Computed values

| crystal | symmetry | theory | result |
|---|---|---|---|
| RuIr₂NiAl₄ | No. 99 | PBEsol | unit-cell volume (Z = 1) 103.3 Å³ |
| Al₃In₃P₄As₂ | No. 8 | PBEsol | conventional cell volume 565.5 Å³; number of atoms in the cell 24 |
| Y3Sc3P2As3Sb | Cm | HISS+SOC | unit cell volume 546.4 Å³; number of formula units Z 2; volume per atom 22.77 Å³ |
| CsCl-type SrCd | - | RPBE | unit cell volume 71.88 Å³; number of formula units Z 1 |
| Sc₃In₂Al | No. 123 | HSEsol | volume of the conventional unit cell 124.4 Å³; number of formula units Z 1 |
| V₁₁MnCN₅H₂ | No. 8 | r2SCAN | unit-cell volume 379.6 Å³; number of formula units Z 2 |
| δ-tantalum(III) nitride | - | r2SCAN | volume of the unit cell (8 atoms) 85.41 Å³ |
| HgZn₂S₂Te | No. 44 | PET-MAD-S 1.6 (machine-learned potential) | unit cell volume (Z = 2) 290.3 Å³ |
| Sm₃Ga₅HfO₁₄ | No. 143 | r2SCAN | volume of the unit cell 292.3 Å³; number of formula units Z 1 |
| K₃Bi₂ | No. 15 | r²SCAN+rVV10 | unit-cell volume (Z = 4) 808.6 Å³ |
| ScAuGe | P63mc | r2SCAN | cell volume V 111.9 Å³; number of atoms in the cell 6 |
| Rb₂AgInCl₆ double perovskite | No. 225 | PBEsol | unit cell volume 1094 Å³; number of atoms in the cell 40 |